First-principles data

[r²SCAN+rVV10] lead zirconium oxide (Pb2ZrO5) [#4]: cell volume (Z = 8) = 910.7 Å³
[GGA-PBEsol] magnesium mercury zinc oxide (MgHgZn2O4) [#156]: cell volume = 103.8 Å³, number of formula units Z = 1
[PET-MAD-S 1.6 (machine-learned potential)] GaAl6P6As [R3m]: cell volume (hexagonal axes) = 873.9 Å³, number of formula units Z = 3, volume per atom = 20.81 Å³
[GGA-PBEsol] intermetallic AgCu2Al [#187]: cell volume = 54.77 Å³, number of formula units Z = 1, volume per atom = 13.69 Å³
[r2SCAN meta-GGA] intermetallic Sc3NiCu2 [#123]: cell volume = 98.87 Å³, number of atoms in the cell = 6, volume per atom = 16.48 Å³
[Stillinger-Weber (force field)] Zn3HgSe2STe [#6]: cell volume (8 atoms) = 197.5 Å³
[GGA-PBE] LuIr5 [F-43m]: cell volume = 399.4 Å³, number of formula units Z = 4, volume per atom = 16.64 Å³
[SevenNet-0 (machine-learned potential)] Ca3GeP [#221]: cell volume (5 atoms) = 155.9 Å³
[PBE+D3(BJ)] CdHgH2F2 [Cmmm]: cell volume = 173.1 Å³, number of atoms in the cell = 12
[PET-OMAD-S (machine-learned potential)] scandium aluminum indium oxide (ScAlIn2O6) [#146]: cell volume (hexagonal axes) = 336.8 Å³, number of formula units Z = 3
[HSE06 hybrid DFT] Be3HgS2Se2 [#42]: cell volume = 579.8 Å³, number of formula units Z = 4
[optB88-vdW] AgAuCdSiSe4 [#82]: cell volume = 428.6 Å³, number of atoms in the cell = 16, volume per atom = 26.79 Å³